At the r2SCAN meta-GGA level, La$_3$Ga$_5$GeO$_{14}$ (space group P3, #143) shows a hydrostatic piezoelectric coefficient of 1.3 pC/N, a least principal strain coefficient in a field along the polar axis of -0.1 pC/N, a largest piezoelectric shear coefficient of 11.0 pC/N and a largest coupling of a shear thickness vibration of 2.49 %.